First-principles data

According to r2SCAN+D3(BJ)-ATM, ordered Mg₀.₂₅Cd₀.₇₅Se₀.₇₅S₀.₂₅ [R3m, rhombohedral] has a unit-cell volume (hexagonal axes) of 646.1 Å³ and a number of atoms in the cell of 24.
According to PET-OMat-S (machine-learned potential), Fe₃Co₂ [Fmmm, orthorhombic] has a unit-cell volume of 227.7 Å³ and a number of formula units Z of 4.